Calculated properties

We ran r2SCAN on cubic samarium oxide (Sm2O3) and found that its molar heat capacity at constant volume at 50 K is 19.0 J/(mol K), its molar heat capacity at constant volume at 100 K is 47.5 J/(mol K), its molar heat capacity at constant volume at 200 K is 86.0 J/(mol K), its molar heat capacity at constant volume at 298 K is 103.5 J/(mol K), its molar heat capacity at constant volume at 600 K is 118.5 J/(mol K) and its molar heat capacity at constant volume at 1000 K is 122.5 J/(mol K). In the lab, it shows a heat capacity of 114 J/(mol K) (Mn2O3 type, 298 K). We ran r²SCAN+rVV10 on monoclinic C₈H₈Br₂ (P2₁/c, #14) and found that its molar heat capacity at constant volume at 50 K is 49 J/(mol K), its molar heat capacity at constant volume at 100 K is 88 J/(mol K), its molar heat capacity at constant volume at 200 K is 139 J/(mol K), its molar heat capacity at constant volume at 298 K is 180 J/(mol K), its molar heat capacity at constant volume at 600 K is 281 J/(mol K) and its molar heat capacity at constant volume at 1000 K is 351 J/(mol K). When BaCa2(CO3)2F2 (Cmcm) is calculated with r2SCAN, the molar heat capacity at constant volume at 50 K is 43 J/(mol K), the molar heat capacity at constant volume at 100 K is 117 J/(mol K), the molar heat capacity at constant volume at 200 K is 192 J/(mol K), the molar heat capacity at constant volume at 298 K is 228 J/(mol K), the molar heat capacity at constant volume at 600 K is 280 J/(mol K) and the molar heat capacity at constant volume at 1000 K is 304 J/(mol K). When TlInS2-III (P63/mmc) is calculated with r2SCAN, the molar heat capacity at constant volume at 50 K is 42.0 J/(mol K), the molar heat capacity at constant volume at 100 K is 69.2 J/(mol K), the molar heat capacity at constant volume at 200 K is 89.6 J/(mol K), the molar heat capacity at constant volume at 298 K is 94.8 J/(mol K), the molar heat capacity at constant volume at 600 K is 98.4 J/(mol K) and the molar heat capacity at constant volume at 1000 K is 99.2 J/(mol K). We ran r²SCAN+rVV10 on BaAl2Te4 (P4/nbm) and found that its molar heat capacity at constant volume at 50 K is 80.5 J/(mol K), its molar heat capacity at constant volume at 100 K is 122.5 J/(mol K), its molar heat capacity at constant volume at 200 K is 154.7 J/(mol K), its molar heat capacity at constant volume at 298 K is 164.5 J/(mol K), its molar heat capacity at constant volume at 600 K is 172.2 J/(mol K) and its molar heat capacity at constant volume at 1000 K is 173.6 J/(mol K). We ran r2SCAN on orthorhombic BaB₂Se₆ (Cmce, #64) and found that its molar heat capacity at constant volume at 50 K is 81.0 J/(mol K), its molar heat capacity at constant volume at 100 K is 130.5 J/(mol K), its molar heat capacity at constant volume at 200 K is 172.8 J/(mol K), its molar heat capacity at constant volume at 298 K is 193.5 J/(mol K), its molar heat capacity at constant volume at 600 K is 215.1 J/(mol K) and its molar heat capacity at constant volume at 1000 K is 220.5 J/(mol K). We ran r²SCAN+rVV10 on rhombohedral RbCeSe₂ (R3̄m, #166) and found that its molar heat capacity at constant volume at 50 K is 49.6 J/(mol K), its molar heat capacity at constant volume at 100 K is 81.2 J/(mol K), its molar heat capacity at constant volume at 200 K is 94.4 J/(mol K), its molar heat capacity at constant volume at 298 K is 97.2 J/(mol K), its molar heat capacity at constant volume at 600 K is 99.2 J/(mol K) and its molar heat capacity at constant volume at 1000 K is 99.6 J/(mol K). When BaNi4O8 (R-3m) is calculated with r²SCAN+U, the molar heat capacity at constant volume at 50 K is 30 J/(mol K), the molar heat capacity at constant volume at 100 K is 72 J/(mol K), the molar heat capacity at constant volume at 200 K is 168 J/(mol K), the molar heat capacity at constant volume at 298 K is 230 J/(mol K), the molar heat capacity at constant volume at 600 K is 295 J/(mol K) and the molar heat capacity at constant volume at 1000 K is 313 J/(mol K). We ran r2SCAN on CaMgSe2 (R-3m) and found that its molar heat capacity at constant volume at 50 K is 28.4 J/(mol K), its molar heat capacity at constant volume at 100 K is 66.0 J/(mol K), its molar heat capacity at constant volume at 200 K is 88.8 J/(mol K), its molar heat capacity at constant volume at 298 K is 94.8 J/(mol K), its molar heat capacity at constant volume at 600 K is 98.4 J/(mol K) and its molar heat capacity at constant volume at 1000 K is 99.2 J/(mol K). We ran r2SCAN on KNaLaTaO5 (P4/nmm) and found that its molar heat capacity at constant volume at 50 K is 42.3 J/(mol K), its molar heat capacity at constant volume at 100 K is 95.4 J/(mol K), its molar heat capacity at constant volume at 200 K is 154.8 J/(mol K), its molar heat capacity at constant volume at 298 K is 182.7 J/(mol K), its molar heat capacity at constant volume at 600 K is 211.5 J/(mol K) and its molar heat capacity at constant volume at 1000 K is 219.6 J/(mol K). When CsZn4P3 (P4/mmm) is calculated with r2SCAN, the molar heat capacity at constant volume at 50 K is 74.4 J/(mol K), the molar heat capacity at constant volume at 100 K is 129.6 J/(mol K), the molar heat capacity at constant volume at 200 K is 173.6 J/(mol K), the molar heat capacity at constant volume at 298 K is 187.2 J/(mol K), the molar heat capacity at constant volume at 600 K is 196.0 J/(mol K) and the molar heat capacity at constant volume at 1000 K is 198.4 J/(mol K). When fluoro-tremolite Ca₂Mg₅Si₈O₂₂F₂ is calculated with r2SCAN, the molar heat capacity at constant volume at 50 K is 47 J/(mol K), the molar heat capacity at constant volume at 100 K is 199 J/(mol K), the molar heat capacity at constant volume at 200 K is 472 J/(mol K), the molar heat capacity at constant volume at 298 K is 636 J/(mol K), the molar heat capacity at constant volume at 600 K is 846 J/(mol K) and the molar heat capacity at constant volume at 1000 K is 920 J/(mol K).